Computed values

ordered Li₄Sn₀.₅Si₀.₅ (P4/m, no. 83) by PBEsol → volumetric mass density 2.05 g cm⁻³, total DOS at the Fermi energy 0.13 per eV per atom